According to r2SCAN+rVV10, TiCoSi (P4/nmm) has a cell volume V (Z = 2) of 78.35 Å³ and a volume per atom of 13.06 Å³.

According to GGA-PBE, orthorhombic Sn2ZrTiO6 (Amm2, #38) has a cell volume V of 291.2 Å³ and a number of formula units Z of 2.

According to GFN1-xTB (tight binding), monoclinic Zr2SnPtS8 (C2/c, #15) has a cell volume V (Z = 4) of 972.1 Å³ and a volume per atom of 20.25 Å³.

According to r²SCAN, orthorhombic Pd6Ag5Te (Immm, #71) has a cell volume V (Z = 2) of 396.2 Å³.